| formula | symmetry | system | functional | remark | result |
|---|---|---|---|---|---|
| Ca3Pd2Al2 | No. 57 | - | r²SCAN | - | worst-axis resistivity scaling figure of merit ρ_0 × λ 60.1 ×10⁻¹⁶ Ω m² |
| SrCaGe2O6 | No. 51 | superlattice, 2/2 stacking | r²SCAN | doubtful | reciprocal of the direction-averaged inverse hole effective mass 0.961 mₑ |
| Y4GeTe3 | No. 65 | - | r²SCAN+rVV10 | - | shear modulus G 39.9 GPa; Young modulus 99.9 GPa; Poisson coefficient 0.25; density ρ 5.97 g cm⁻³; bulk modulus (K) 66.6 GPa; elastic anisotropy (universal index) 1.2 |
| C16H22La2O14P4 | No. 2 | - | r²SCAN+rVV10 | - | C24 -4.4 GPa; C25 0.5 GPa; C26 -8.7 GPa; C34 -10.1 GPa; C35 -11.3 GPa; C36 -2.7 GPa |